Simulation summary

Mg9Si5 (R32, no. 155); DFT (r2SCAN); C11: 136 GPa; C12: 32.9 GPa; C13: 19.0 GPa; C33: 137 GPa; C44: 27.0 GPa; C14: 2.5 GPa
CaNbO4 (P-1); hybrid DFT (HSE06); high-frequency dielectric constant: 3.53; refr. index: 1.88; birefringence δ: 0.207; reflectance in the transparent region below the gap: 0.093; high-frequency polarizability α_∞: 9.25 Å³ per formula unit
In3Ga8Al3 (Immm, no. 71); DFT (r2SCAN); optical reflectivity R at 450 nm: 87 %; optical reflectivity R at 550 nm: 87 %; optical reflectivity R at 633 nm: 87 %; optical reflectivity R at 650 nm: 87 %
SrY5 (Amm2, no. 38); DFT (r2SCAN); C44: 21.1 GPa; C55: 21.3 GPa; C66: 21.7 GPa